We ran r2SCAN on Tl3BS3 in P21/m and found that its rms displacement u<sub>rms</sub> of Tl along [100] at T = 298 K is 0.222 angstrom, its root-mean-square displacement of thallium atoms along b at 298 K is 0.196 angstrom, its root-mean-square displacement of thallium along the c axis at 298 K is 0.201 angstrom, its rms displacement u<sub>rms</sub> of B along [100] at T = 298 K is 0.173 angstrom, its root-mean-square displacement of boron atoms along b at 298 K is 0.154 angstrom and its root-mean-square displacement of boron along the c axis at 298 K is 0.153 angstrom.

We ran r2SCANh on orthorhombic perovskite ZnGeO<sub>3</sub> and found that its net spin moment is 0.00 μ_B/atom.

We ran r2SCAN+rVV10 on Fe5Ni6Si in C2/m (remark: doubtful: it includes the strain energy of another functional's geometry) and found that its formation energy per atom is -0.17 eV atom⁻¹.

We ran r2SCAN on LuMn4Al8 in I4/mmm and found that its bulk modulus K is 98 GPa.

We ran r2SCAN on Fe6Si in R-3m and found that its color coordinate L* is 78, its a* coordinate in CIELAB color space is 1, its CIELAB b* is 3 and its CIELAB chroma C* is 3.

When Ca6PbO8 in Fm-3m is calculated with r2SCAN shifted to the HSE06 gap, the threshold energy for direct absorption of 10 per micrometer is 4.56 eV, the α at 589 nm (direct transitions only) is 0.00 per μm and the η<sub>max</sub> of an ideal 0.5 μm thick solar cell (direct transitions only) is 0.7 %.

When Pb2Hg4Se3S3 in P1 (+3% biaxial strain in the (001) plane, other dimensions held) is calculated with PBEsol, the lowest optical-branch frequency at the BZ center (negative for an imaginary mode) is 17.54 cm-1, the average electronic part of the relative permittivity is 9.429 and the mean long-wavelength refractive index is 3.071.

We ran r2SCAN on the point defect H<sub>i</sub> in hexagonal Pd<sub>2</sub>Si and found that its binding energy of a single interstitial H atom is -0.72 eV, its partial atomic volume of a single added H atom is 4.4 Å^3 and its change in the cell's net magnetic moment due to a single hydrogen interstitial is 0.00 μB.

When Ba<sub>2</sub>GdNbO<sub>6</sub> in I4/m, No. 87 is calculated with r2SCANh, the calculated minimum direct band gap is 4.38 eV.

When K<sub>4</sub>Pa<sub>3</sub>TaN<sub>8</sub> in R-3m, No. 166 is calculated with r2SCAN, the formation energy per atom is -1.27 eV atom⁻¹.

When C<sub>10</sub>H<sub>17</sub>N<sub>3</sub>O<sub>4</sub> in P2<sub>1</sub>, No. 4 is calculated with r2SCAN+rVV10, the average C Bader charge is 0.57 e, the average H Bader charge is 0.19 e, the average O Bader charge is -1.26 e and the average N Bader charge is -1.31 e.

When vanadium at the Cu position in CuBeGaSe<sub>3</sub> in Cm, No. 8 (optimal growth conditions for forming the defect) is calculated with r2SCAN with HSE06 band edges (remark: further charges may be stable), the ΔE<sub>f</sub>(q = +2) with the Fermi energy at the VBM is 0.78 eV, the ΔE<sub>f</sub>(q = +1) with the Fermi energy at the VBM is 0.84 eV, the ΔE<sub>f</sub>(q = 0) with the Fermi energy at the VBM is 2.19 eV, the ΔE<sub>f</sub>(q = -1) with the Fermi energy at the VBM is 4.01 eV and the ΔE<sub>f</sub>(q = -2) with the Fermi energy at the VBM is 5.76 eV.